CaCdZn$_2$S$_4$ (Amm2)
functional: r2SCAN+D3(BJ)-ATM
remark: without LO-TO splitting
maximum zone-center phonon frequency (no LO-TO splitting): 328 cm^-1

In$_4$AsP$_3$ (Amm2)
functional: r2SCAN
remark: signs depend on the cell's orientation
second-order NLO tensor element d$_{32}$: 95.9 pm/V
second-order NLO tensor element d$_{31}$: -95.2 pm/V
second-order NLO tensor element d$_{33}$: 2.28 pm/V